Task: estimate the DFT (PBE) result for MoPC (Pmm2).
Answer: unit cell volume 75.39 Å³ and number of formula units Z 2

Q: What does GFN1-xTB (tight binding) give for W6HgSiSe6 (P-6)?
A: The unit-cell volume (Z = 1) is 278.3 Å³.

Q: What does r2SCAN meta-GGA give for Mg2ZnCd2S5 (Imm2)?
A: The volume of the unit cell is 460.6 Å³, the number of formula units Z is 2 and the volume per atom is 23.03 Å³.

Task: estimate the r2SCAN meta-GGA result for the V-Co-Ni compound V6CoNi (Pm-3).
Answer: unit cell volume (Z = 1) 98.88 Å³